| compound | space group | theory | result |
|---|---|---|---|
| Hf$_3$Zr$_2$TaC$_4$N$_2$ | Pmma | DFT-PBEsol | volume of the unit cell 284.4 Å³; number of formula units Z 2 |
| Y$_{11}$Al$_{20}$WO$_{48}$ | F222 | DFT-r2SCAN | cell volume V 3434 Å³; number of atoms in the cell 320; volume per atom 10.73 Å³ |
| PbIn$_2$O$_4$ | Ama2 | DFT-r2SCAN | unit cell volume (28 atoms) 518.4 Å³; volume per atom 18.51 Å³ |
| ordered GaSb$_{0.5}$As$_{0.5}$ | I$\bar{4}$2d | DFT-r2SCAN | unit-cell volume (16 atoms) 410.1 Å³ |
| Sc2TiO3 | P-3m1 | DFT-PBEsol | cell volume 61.95 Å³; number of formula units Z 1 |
| Ag$_{12}$In$_2$Sn | I4/m | DFT-r2SCAN | cell volume V 548.0 Å³; number of formula units Z 2; volume per atom 18.27 Å³ |
| TlNpS2Cl | P21/m | r²SCAN+rVV10 | unit cell volume 288.5 Å³; number of formula units Z 2; volume per atom 28.85 Å³ |
| CuNiCo4S8 | F-43m | DFT-PBEsol | volume of the unit cell (56 atoms) 799.1 Å³ |